{"compound": "zircon-type lutetium orthophosphate", "space_group": "I4_1/amd, no. 141", "system": "T/K = 300", "method": "r2SCAN meta-GGA", "phonon thermal conductivity in the a direction inside one 100 nm grain [W/(m K)]": 7.8, "κL along b in a single 100 nm grain [W/(m K)]": 7.8, "lattice thermal conductivity along the c axis within a single 100 nm grain [W/(m K)]": 9.6}